GaAlBSb3 (Cm), P1 atomic arrangement with 57% mixed pairs by PBEsol -> configurational energy (Cm ordering taken as zero) 25.08 meV/atom